When KLiS (P-6m2) is calculated with r²SCAN+D3(BJ), the enthalpy of formation is -1.43 eV per atom.
When BaHgS2 (Pmc21) is calculated with r²SCAN and r²SCAN+rVV10, the largest electro-optic tensor element rij is 5.51 pm/V, the largest EO figure of merit n³r is 82.8 pm/V and the largest n³r divided by the dielectric constant along the field is 5.38 pm/V.
We ran r²SCAN+rVV10 on AgCd2GaSe2S2 (Cm) (300 K) and found that its median mean free path of heat carriers is 8.9 nm, its median speed of heat-carrying phonons is 1.4 km s⁻¹ and its median τph (heat carriers) is 7.4 ps.
We ran r²SCAN on Y6Mg23Si (Fm-3m) and found that its Bader partial charge averaged over Y sites is 1.39 e, its Bader partial charge averaged over Mg sites is -0.25 e and its Bader partial charge averaged over Si sites is -2.47 e.
When Mn2WAl (Fm-3m) is calculated with r²SCAN, the bulk modulus B0 is 150 GPa.
When Sr2Cu2GaAlO7 (Ima2) is calculated with r²SCAN, the TN is 264 K, the magnetic ordering temperature in the mean-field approximation is 430 K, the θCW is -245 K, the magnon band width is 354 meV and the largest spin-wave velocity is 130 km s⁻¹.
We ran r²SCAN on Ba3Au4Ge4 (Immm) and found that its bulk modulus B0 is 61 GPa.
We ran r²SCAN on LiEuPS4 (I4_1/acd) and found that its electron effective mass m* is 1.90 m_e.
We ran r²SCAN+rVV10 on Hg8Te (P4/m) and found that its volume is 26.7 Å3/atom.
When PrBi2O4Cl (P4/mmm) is calculated with r²SCAN shifted to the HSE06 gap (remark: 4f levels left out), the calculated blueshift of the absorption onset from the bandgap is 0.63 eV, the lowest photon energy with direct absorption coefficient α_dir ≥ 10 μm⁻¹ is 4.20 eV, the direct contribution to the absorption coefficient at 589 nm is 0.00 per μm and the ideal PCE at 0.5 μm absorber thickness (direct transitions only) is 5.1 %.
We ran r²SCAN on Y11Mn12C18 (I-43m) and found that its Bader partial charge averaged over Y sites is 1.82 e, its Bader partial charge averaged over Mn sites is 0.53 e and its Bader partial charge averaged over C sites is -1.46 e.
When Co2(SO4)3 (P-1) is calculated with r²SCAN+U, the calculated Eg (direct) is 1.31 eV.